First-principles data

Crystal	Space group	Functional	Remark	Result
Pd5As3	Pm	r2SCAN+rVV10	-	volume of the conventional unit cell (24 atoms) 378.7 Å³
AgTlSe2	C2/m	GAM	doubtful: this method may have relaxed the cell to another structure than the given one	unit-cell volume (8 atoms) 219.0 Å³
Ti5MoN6	I4/mmm	MACE-MPA-0 (machine-learned potential)	-	unit cell volume (Z = 2) 281.4 Å³
FeIr2Ge	Fm-3m	DFT-PBEsol	-	unit cell volume 216.8 Å³; number of formula units Z 4
Mn3SiC	I4/mcm	hybrid DFT (HSE06)	doubtful	cell volume V (Z = 4) 235.7 Å³
Au2Cu	I4/mmm	DFT (r2SCAN)	-	cell volume V (Z = 2) 93.38 Å³
Li2MgCdAs2	P-4m2	DFT (r2SCAN)	-	volume of the conventional unit cell 120.2 Å³; number of atoms in the cell 6
BeMo3Se4	P1	DFT (r2SCAN)	-	volume of the conventional unit cell 314.6 Å³; number of formula units Z 2